Simulation summary

According to r2SCAN+U+rVV10, monoclinic C6H10BaNiO11 (Cc) has a Curie Weiss temperature of -0.22 K.
At the r2SCAN+rVV10 level, CrMoSe2S2 (P-6m2) (at 600 K) shows a frequency below which heat is carried in 100 nm grains (50%) of 100 cm-1 and a frequency below which heat is carried in 100 nm grains (90%) of 167 cm-1.
At the r2SCAN with HSE06 band edges level, an Ag-on-Cd substitution (AgCd) in rhombohedral CdCN2 (cadmium carbodiimide) (R-3m) (reservoirs: phases into which the host would decompose) (remark: further charges may be stable) shows a formation energy with Fermi level at valence band top (charge 0) of 2.19 eV and a formation energy with Fermi level at valence band top (charge -1) of 3.52 eV.
At the r²SCAN level, an orthorhombic Sm3Tl5(1 1 0) slab (Cmcm) (Tl termination above Sm) shows a surface energy of 0.84 J/m2.
At the r²SCAN level, tetragonal RbAuO (I4/mmm) shows a gap slope with pressure of 20.3 meV/GPa, a theoretical gap slope with log volume of -0.62 eV, a theoretical least direct gap slope with log volume of -0.93 eV and a hydrostatic bulk modulus of 30.7 GPa.
At the r2SCAN shifted to the HSE06 gap level, triclinic CsKMo3O10 (P-1) shows an onset of direct absorption at 1 per μm of 4.83 eV, a theoretical onset above band gap of 0.05 eV, an onset of direct absorption at 10 per μm of 4.96 eV, a direct absorption at 589 nm of 0.00 per μm and an efficiency of an ideal solar cell 0.5 μm thick by direct absorption of 0.0 %.
At the PBEsol level, rhombohedral CsCrTe2 (R3m) (at 0.5 gigapascals) shows a change in volume of -1.315 %.
According to a hydrogen-like model (on r2SCAN's band mass), Na in an interstitial position (Na_i) in tetragonal Ga2SiSe (I-42d) (remark: a hydrogen-like estimate) has a defect's donor level, below the conduction-band bottom of 0.02 eV and a defect's deepest level, from the nearer band edge of 0.02 eV.
According to r2SCAN+rVV10, rhombohedral AgSbSeS (R3m) has an electron density of states mass of 9.1 m_e, an effective density of conduction states at 300 K of 6.9e+20 per cm³, a distance to the next conduction band of 0.00 eV, a hole mass of 0.33 m_e, a hole density of states mass of 2.2 m_e and an effective density of valence states at 300 K of 8e+19 per cm³.
At the r2SCAN+rVV10 shifted to the HSE06 gap level, cubic ZnTa4Te4Se4 (F-43m) shows a direct absorption at 589 nm of 2.6 per μm and an efficiency of an ideal solar cell 0.5 μm thick by direct absorption of 20.9 %.
According to Boltzmann equation in the hybrid HSE06, orthorhombic ZnGe8S (Imm2) (temperature: 300) has a mean lattice thermal conductivity in HSE06 at 300 K of 17.2 W/(m K), a mean width of the phonons, as a share of their frequency, at 300 K by the Boltzmann equation in HSE06 of 0.89 % and a share of the lattice thermal conductivity that is tunnelling between modes at 300 K by the Boltzmann equation in HSE06 of 2.94 %.
At the r²SCAN level, tetragonal LuPd5As (P4/mmm) shows a unscreened plasma energy of free electrons of 3.11 eV, a least unscreened plasma energy over polarisations of 2.99 eV, a plasmonic quality −ε1/ε2 at 633 nm of 0.07, a sunlight absorbed by an opaque piece of 43 %, a daylight through a 10 nm film of 19 % and a width of hyperbolic range of 0.00 eV.